Computed values

C11H15NO (No. 2)
functional: r2SCAN+rVV10
N NQCC (absolute value): 3.57 MHz
highest NQR transition frequency for N: 3.02 MHz

FeAl7Mo8O24 (iron aluminum molybdenum oxide) (No. 6)
functional: r2SCAN+U
mean atomic volume: 12 Å³/atom

RbBaCrS4 (rubidium barium chromium sulfide) (No. 11)
functional: r2SCAN+rVV10
formation energy: -1.4 eV/atom

Ag3GeSe2S2 (No. 5), at 300 K
functional: r²SCAN
remark: metallic, and in good metals electrons carry most of the heat; the lattice part leaves out scattering by electrons, so may be too high
lattice contribution to the thermal conductivity along a within one grain of size 100 nm: 0.59 W/mK
intragrain lattice thermal conductivity along b for a grain size of 100 nm: 0.51 W/mK
c-axis lattice thermal conductivity of a single 100 nm grain: 0.53 W/mK